| Compound | Symmetry | Case | Functional | Remark | Result | experiment |
|---|---|---|---|---|---|---|
| Hf6Co5 | Immm | - | r²SCAN | - | formation energy -0.28 eV per atom | - |
| La4CuAg | P4/mmm | - | r²SCAN | - | bulk modulus 39 GPa | - |
| Bi12SnO20 | I23 | Mn on the Sn site | r2SCAN with HSE06 band edges | Its formation energy is below zero at every Fermi level, so either the crystal takes up this defect in bulk, or a competing phase that would limit it isn't listed | zero phonon line (hole capture at charge -2) 2.19 eV; relaxation energy (hole capture at charge -2) 1.20 eV; mean phonon energy (hole capture at charge -2) 41 meV; lower bound on the Huang Rhys factor (hole capture at charge -2) 29.4; classical barrier to nonradiative capture (hole capture at charge -2) 0.20 eV; emission peak if radiative (hole capture at charge -2) 0.99 eV | - |
| P42/mnm molybdenum dioxide (100)/P63/mmc titanium aluminum carbide 312 (0001) | - | - | r2SCAN+rVV10 | - | work of separation 4.32 J/m²; shortest distance across 1.97 Å; contact potential 1.54 eV | - |
| cubic dimagnesium silicide | - | - | LDA | - | calculated smallest direct gap 1.799 eV | smallest direct gap = 2.17 eV |
| Ti4RhAg | P4/mmm | (110) face, t_film = 6.4 Å | optB88-vdW | - | density of states within about 0.2 eV of the Fermi level 1.623 states/eV per atom | - |
| Sr3SnS4 | Pmm2 | - | r2SCAN+rVV10 and r2SCAN | - | largest longitudinal e 0.78 C/m²; largest longitudinal d 7.8 pC/N; largest shear d 16.1 pC/N; size of hydrostatic d 3.4 pC/N; largest longitudinal g 53.4 mV m/N; largest thickness coupling k2 2.3 % | - |
| a-Sb28Ge21Si6Te45 | - | - | r2SCAN+rVV10 | a learned potential made the glass; this method failed its lab check; its conductivities tend to be low | Allen-Feldman thermal conductivity (100 K) 0.136 W/(m K); Allen-Feldman thermal conductivity (150 K) 0.141 W/(m K); Allen-Feldman thermal conductivity (200 K) 0.143 W/(m K); Allen-Feldman thermal conductivity (250 K) 0.144 W/(m K); Allen-Feldman thermal conductivity (400 K) 0.145 W/(m K); Allen-Feldman thermal conductivity (500 K) 0.145 W/(m K) | - |
| monocalcium gallate | Pna21 | - | r²SCAN | - | hole mass (along b) 9.2 m_e; hole mass (along c) 17 m_e; hole mass (along a) 19 m_e | - |
| YNbRh2Sb2 | Pmn21 | holes | r2SCAN+SOC | The undoped crystal's own electrons and holes change the coefficient by 10 μV/K or more up to 10¹⁸ per cm³ at 600 K and up to 10¹⁹ at 900 K, and the second set's often at heavier doping and lower temperature too. Those values hang on the gap, and on giving electrons and holes the same relaxation time. HSE06 gives these bands a gap of 1.07 eV | Seebeck coefficient at 300 K (doping 1e+18 per cm³) 514 μV/K; Seebeck coefficient at 300 K (doping 1e+19 per cm³) 317 μV/K; Seebeck coefficient at 300 K (doping 1e+20 per cm³) 131 μV/K; Seebeck coefficient at 300 K (doping 1e+21 per cm³) 56 μV/K | - |
| C14H20CuN4O12Zn | P-1 | - | r2SCAN+rVV10 | - | distance to the next valence band of its spin 0.70 eV; distance to the valence top of the other spin 0.51 eV | - |
| Tl2SrZrSe4 | P2/m | - | r2SCAN+rVV10 | - | electron mass (along b) 0.27 m_e; electron mass (at 3° from the normal to the bc plane) 12 m_e; electron mass (at 3° from c) 31 m_e | - |